Computed values

At the r2SCAN+rVV10 level, tetragonal KNiPS4 (space group No. 136) shows a vib. free energy (50 K) of 45 meV per atom, a vib. free energy (100 K) of 41 meV per atom, a vib. free energy (200 K) of 24 meV per atom, a vib. free energy (298 K) of -2 meV per atom, a vib. free energy (600 K) of -122 meV per atom and a vib. free energy (1000 K) of -339 meV per atom.
According to r2SCAN+rVV10, monoclinic K3Y2ScS6 (space group No. 12) has a vib. free energy (50 K) of 34 meV per atom, a vib. free energy (100 K) of 32 meV per atom, a vib. free energy (200 K) of 15 meV per atom, a vib. free energy (298 K) of -11 meV per atom, a vib. free energy (600 K) of -136 meV per atom and a vib. free energy (1000 K) of -360 meV per atom.